DFT results

With r²SCAN+rVV10, we obtain for Bi6La5Ba [C2/m] an elastic constant C46 of 17.5 GPa.
Calculations on VP4 [C2/c] (calculated at 300 K) with DFT-r2SCAN yield a median velocity of phonons carrying heat along the worst-conducting direction of 3.1 km s⁻¹ and a median lifetime of heat-carrying phonons along the direction of lowest thermal conductivity of 20 ps.